{"compound": "hcp silver", "method": "PET-OMat-S (machine-learned potential)", "conventional cell volume [Å³]": 35.70, "number of atoms in the cell": 2}